First-principles data

Compound	Space group	experimental value	Functional	Result
monoclinic InZnCsI4	P2_1/m	-	r2SCAN+rVV10	5p orbital population per Cs atom (occupied states) 6.0; occupied Cs 5p band center relative to the valence band maximum -8.13 eV; 3d orbital population per Zn atom (occupied states) 10; occupied Zn 3d band center relative to the valence band maximum -6.69 eV; 5s orbital population per In atom (occupied states) 2.0; occupied In 5s band center relative to the valence band maximum -2.71 eV
r-BN	-	formation enthalpy = -247.6 kJ/mol (r-BN (rhombohedral), 298 K, derived from measured w-BN to r-BN transformation enthalpy, transformation enthalpy calorimetry)	r2SCAN+rVV10	formation energy from the elements -1.41 eV/atom